Computed values

Q: What does r2SCAN give for SrMnN2 (P21/c)?
A: The averaged Sr self-IFC is 95 N/m, the averaged Mn self-IFC is 362 N/m and the averaged N self-IFC is 181 N/m.